Computed values

WMo3Se2S6 [P-6m2] | r²SCAN+D4 | total spin moment per formula unit: 0.00 μB
EuP₂Zn₂ [P3̄m1, trigonal] | DFT-HSE06 | net magnetic moment: 7.0 μB per formula unit